{"formula": "Sr2Zn5Ga3", "sg": "P-4m2", "xc": "r2SCAN meta-GGA", "formation energy relative to the convex hull [meV per atom]": 45, "E_coh [eV per atom]": 2.30, "D(EF) [per eV per atom]": 0.43, "γ_bare [mJ/(mol K²)]": 10.1, "density [g/cm³]": 5.86}